Simulation summary

Q: What does r2SCAN+rVV10 give for Si0.77Sr0.14Mg0.09O1.77 glass (remark: a learned potential made the glass)?
A: The average Z*(Mg) is 1.95 e, the average Z*(O) is -1.67 e, the average Z*(Si) is 3.17 e and the average Z*(Sr) is 2.42 e.

Task: estimate the r2SCAN+rVV10 result for Si0.86P0.14O2.07 glass (remark: a learned potential made the glass; the cells have voids).
Answer: average Z*(O) -1.56 e, average Z*(P) 3.36 e and average Z*(Si) 3.22 e

Q: What does r2SCAN+rVV10 give for H-Si-N-O glass (30 at.% Si, 20 at.% N and 10 at.% O, balance H, density 2.102 g/cm³) (remark: a learned potential made the glass)?
A: The average Z*(H) is -0.38 e, the average Z*(N) is -2.24 e, the average Z*(O) is -1.90 e and the average Z*(Si) is 2.63 e.

Q: What does r2SCAN+rVV10 give for Se0.5Te0.37Ge0.13 glass (remark: a learned potential made the glass)?
A: The average Z*(Ge) is 2.54 e, the average Z*(Se) is -1.06 e and the average Z*(Te) is 0.55 e.

Task: estimate the r2SCAN+rVV10 result for ZnGaInOx glass (Zn:Ga:In = 54:23:23) (remark: a learned potential made the glass).
Answer: average Z*(Ga) 2.85 e, average Z*(In) 3.17 e, average Z*(O) -2.05 e and average Z*(Zn) 2.10 e

Task: estimate the r2SCAN+rVV10 result for hafnium silicon lanthanum oxynitride glass (Hf0.52Si0.32La0.16O1.396N0.349) (remark: a learned potential made the glass).
Answer: average Z*(Hf) 4.65 e, average Z*(La) 4.22 e, average Z*(N) -2.75 e, average Z*(O) -2.30 e and average Z*(Si) 3.38 e